Al2K2Sb2O7 (P-3m1) was studied in r²SCAN with independent particles and HSE06's gap, at 589 nm, where its refractive-index anisotropy Δn at 589 nm (when below the direct energy gap) equals 0.074 and its n at 589 nm (for ħω < direct Eg) equals 1.80.
TcMg2LiN4 (Pc) was studied in r²SCAN with independent particles and HSE06's gap, at 589 nm, where its refractive-index anisotropy Δn at 589 nm (when below the direct energy gap) equals 0.058 and its n at 589 nm (for ħω < direct Eg) equals 2.59.
Ca4TiN4 (P-1) was studied in r²SCAN with independent particles and HSE06's gap, at 589 nm, where its refractive-index anisotropy Δn at 589 nm (when below the direct energy gap) equals 0.080 and its n at 589 nm (for ħω < direct Eg) equals 2.52.
foordite tin niobate was studied in r²SCAN with independent particles and HSE06's gap, at 589 nm, where its refractive-index anisotropy Δn at 589 nm (when below the direct energy gap) equals 0.330 and its n at 589 nm (for ħω < direct Eg) equals 2.62.
Within r²SCAN with independent particles and HSE06's gap, at 589 nm, Li2CuNbS4 (P31) is found to have a refractive-index anisotropy Δn at 589 nm (when below the direct energy gap) of 0.026 and a n at 589 nm (for ħω < direct Eg) of 2.24.